Simulation summary

Q: What does r2SCAN+rVV10 give for ordered Sr0.75Ca0.25Te (Cmmm) (at 300 K)?
A: The size of cubic forces relative to harmonic forces in per cent for classical thermal motion is 20, the 4ph percentage of the scattering rate of heat-carrying modes is 12 and the wave-like tunneling share of κL in percent is 2.

Task: estimate the DFT-r2SCAN result for MoAl5 (P6322) (at 600 K).
Answer: size of cubic forces relative to harmonic forces in per cent for classical thermal motion 19, 4ph percentage of the scattering rate of heat-carrying modes 10 and wave-like tunneling share of κL in percent 9

Q: What does r2SCAN+rVV10 give for MgGa2Se4 (R-3m) (at 300 K)?
A: The size of cubic forces relative to harmonic forces in per cent for classical thermal motion is 19, the 4ph percentage of the scattering rate of heat-carrying modes is 10 and the wave-like tunneling share of κL in percent is 1.

Task: estimate the DFT-r2SCAN result for BaGaSnH (P3m1) (at 600 K).
Answer: size of cubic forces relative to harmonic forces in per cent for classical thermal motion 30 and wave-like tunneling share of κL in percent 3

Task: estimate the DFT-r2SCAN result for ZnInGaO4 (R3m) (at 300 K).
Answer: size of cubic forces relative to harmonic forces in per cent for classical thermal motion 16, 4ph percentage of the scattering rate of heat-carrying modes 6 and wave-like tunneling share of κL in percent 1

Task: estimate the DFT-r2SCAN result for heidornite (Na2Ca3B5O8(SO4)2(OH)2Cl) (at 300 K).
Answer: size of cubic forces relative to harmonic forces in per cent for classical thermal motion 13

Q: What does DFT-r2SCAN give for Ba3EuRu2O9 (P63/mmc) (at 300 K)?
A: The size of cubic forces relative to harmonic forces in per cent for classical thermal motion is 18, the 4ph percentage of the scattering rate of heat-carrying modes is 17 and the wave-like tunneling share of κL in percent is 33.

Task: estimate the r2SCAN+U result for NiSn(PO4)2 (P2_1/m) (at 300 K).
Answer: size of cubic forces relative to harmonic forces in per cent for classical thermal motion 12, 4ph percentage of the scattering rate of heat-carrying modes 5 and wave-like tunneling share of κL in percent 3